First-principles data

Task: estimate the r2SCAN result for YNiAl [P-62m] (partner: Mg(0001)).
Answer: adhesion work on the Mg(0001) surface (r2SCAN meta-GGA) 1.78 J/m^2